DFT results

Crystal  Space group  Case  Method  Result
Ga₂Nb  I4₁/amd  -  r2SCAN  density of electronic states at εF 0.34 per eV per atom
CuAl4  R-3m  -  LDA  atomic volume 15 Å³ per atom
Sc6Sn2As  P-62m  -  r2SCAN  average volume of scandium atoms by Bader partitioning 14.5 Å^3; average volume of tin atoms by Bader partitioning 40.5 Å^3; average volume of arsenic atoms by Bader partitioning 33.5 Å^3
Ag₃AsS₄  Pmn2₁  Cl on the S site, site 4b, x/a = 0.23, y/b = 0.66, z/c = 0.58  r2SCAN with HSE06 band edges  emission linewidth at 300 K for hole capture by the 0 charge state 0.35 eV
AlGa₃As₄  P3m1  Bi on the As site (site 1 of 4), 1 of 16 replaced  PET-OMat-S+D3(BJ) (machine-learned potential)  substitutional energy 1.3 eV
Ga₂Zr₃Hf  Fmm2  -  r2SCAN  enthalpy of formation -0.5 eV/atom
BaCoGe  P4/nmm  -  r2SCAN+rVV10  Co–Ge nearest-neighbor distance 2.37 angstrom; Ba–Ge nearest-neighbor distance 3.34 angstrom
C₄H₁₀Cl₂NOP  P2₁/c  -  r2SCAN+rVV10  Bader partial charge averaged over C sites 0.08 e; Bader partial charge averaged over H sites 0.07 e; Bader partial charge averaged over P sites 3.37 e; Bader partial charge averaged over O sites -1.49 e; Bader partial charge averaged over N sites -1.65 e; Bader partial charge averaged over Cl sites -0.62 e